First-principles data

Q: What does vdW-DF-cx give for the (110) surface of TiPdNiAl in F-43m (6.4 Å film) (remark: doubtful)?
A: The average DOS within approximately ±0.2 eV of the Fermi level is 0.613 states/eV per atom.

Q: What does WC give for D019 Co3Pt in P63/mmc (spins 120° order)?
A: The average DOS within approximately ±0.2 eV of the Fermi level is 2.713 states/eV per atom and the highest spin moment of any atom is 1.044 Bohr magnetons.

Task: estimate the TPSS result for CaAlF6 in #225.
Answer: average DOS within approximately ±0.2 eV of the Fermi level 1.444 states/eV per atom

Q: What does MS-PBEl give for Au4Ga3Bi3 in #156 (+0.5% isotropic strain within the (0001) plane)?
A: The average DOS within approximately ±0.2 eV of the Fermi level is 0.391 states/eV per atom.